Simulation summary

TaCoRuIr (Pmmm)
functional: DFT (r2SCAN)
remark: metallic, and in good metals electrons carry most of the heat
electronic thermal conductivity from the Wiedemann–Franz law at room temperature: 56 W/(m·K)
ratio of bulk to shear moduli (K/G): 1.94
longitudinal speed of sound: 5.35 km/s
shear wave velocity: 2.96 km/s
average sound velocity: 3.30 km/s
Debye temp.: 408 K
glass limit of κ_lat: 1.1 W/(m·K)

orthorhombic Pd5Al (Pnma)
functional: DFT (r2SCAN)
remark: metallic, and in good metals electrons carry most of the heat
electronic thermal conductivity at room temperature from the Wiedemann–Franz law (PBEsol): 79 W/(m·K)
ratio of bulk to shear moduli (K/G): 3.24
longitudinal speed of sound: 4.87 km/s
shear wave velocity: 2.28 km/s
average sound velocity: 2.57 km/s
Debye temp.: 312 K
glass limit of κ_lat: 0.88 W/(m·K)

tetragonal Ru2SnGe (P4/mmm)
functional: DFT (r2SCAN)
remark: metallic, and in good metals electrons carry most of the heat
electronic thermal conductivity from the Wiedemann–Franz law at room temperature: 70 W/(m·K)
ratio of bulk to shear moduli (K/G): 3.88
longitudinal speed of sound: 5.10 km/s
shear wave velocity: 2.23 km/s
average sound velocity: 2.52 km/s
Debye temp.: 304 K
glass limit of κ_lat: 0.87 W/(m·K)

FeB2 (Pmmn)
functional: DFT (r2SCAN)
remark: metallic, and in good metals electrons carry most of the heat
electronic thermal conductivity from the Wiedemann–Franz law at room temperature: 18 W/(m·K)
ratio of bulk to shear moduli (K/G): 1.63
longitudinal speed of sound: 9.46 km/s
shear wave velocity: 5.49 km/s
average sound velocity: 6.10 km/s
Debye temp.: 923 K
glass limit of κ_lat: 2.9 W/(m·K)

η-AuSn4 (Ccce)
functional: DFT (r2SCAN)
remark: metallic, and in good metals electrons carry most of the heat
electronic thermal conductivity from the Wiedemann–Franz law at room temperature: 23 W/(m·K)
glass limit of κ_lat: 0.35 W/(m·K)

CrB-type TaB
functional: DFT (r2SCAN)
remark: metallic, and in good metals electrons carry most of the heat
electronic thermal conductivity from the Wiedemann–Franz law at room temperature: 81 W/(m·K)
ratio of bulk to shear moduli (K/G): 1.32
longitudinal speed of sound: 6.53 km/s
shear wave velocity: 4.01 km/s
average sound velocity: 4.43 km/s
Debye temp.: 589 K
glass limit of κ_lat: 1.6 W/(m·K)

orthorhombic WPt2 (Immm), T = 300 K
functional: DFT (r2SCAN)
remark: metallic, and in good metals electrons carry most of the heat; the lattice part leaves out scattering by electrons, so may be too high
electronic thermal conductivity from the Wiedemann–Franz law at room temperature: 45 W/(m·K)
lattice thermal conductivity along the a axis: 21 W/(m·K)
b-direction phonon thermal conductivity kph: 12 W/(m·K)
lattice thermal conductivity along the c axis: 10 W/(m·K)

LaMgAgSi2 (I-4m2)
functional: DFT (r2SCAN)
remark: metallic, and in good metals electrons carry most of the heat
electronic thermal conductivity from the Wiedemann–Franz law at room temperature: 17 W/(m·K)
ratio of bulk to shear moduli (K/G): 1.67
longitudinal speed of sound: 5.22 km/s
shear wave velocity: 3.01 km/s
average sound velocity: 3.34 km/s
Debye temp.: 364 K
glass limit of κ_lat: 0.84 W/(m·K)

orthorhombic SrAg (Pnma)
functional: DFT (r2SCAN)
remark: metallic, and in good metals electrons carry most of the heat
electronic thermal conductivity from the Wiedemann–Franz law at room temperature: 38 W/(m·K)
ratio of bulk to shear moduli (K/G): 2.15
longitudinal speed of sound: 3.10 km/s
shear wave velocity: 1.66 km/s
average sound velocity: 1.86 km/s
Debye temp.: 175 K
glass limit of κ_lat: 0.36 W/(m·K)

tetragonal Fe5Ir (P4/mmm)
functional: DFT (r2SCAN)
remark: metallic, and in good metals electrons carry most of the heat
electronic thermal conductivity at room temperature from the Wiedemann–Franz law (PBEsol): 37 W/(m·K)
ratio of bulk to shear moduli (K/G): 2.26
longitudinal speed of sound: 5.51 km/s
shear wave velocity: 2.91 km/s
average sound velocity: 3.25 km/s
Debye temp.: 419 K
glass limit of κ_lat: 1.2 W/(m·K)

hexagonal Hf4GaGeC2 (P-6m2)
functional: DFT (r2SCAN)
remark: metallic, and in good metals electrons carry most of the heat
electronic thermal conductivity from the Wiedemann–Franz law at room temperature: 30 W/(m·K)
ratio of bulk to shear moduli (K/G): 1.44
longitudinal speed of sound: 5.15 km/s
shear wave velocity: 3.09 km/s
average sound velocity: 3.42 km/s
Debye temp.: 404 K
glass limit of κ_lat: 0.99 W/(m·K)